crystal & space group & theory & Ti-projected spin moment magnitude from a calculation with spin-orbit coupling [Bohr magnetons] \\
\hline
Ti$_2$Au$_2$In & P4/mbm & r2SCAN & 0.63 \\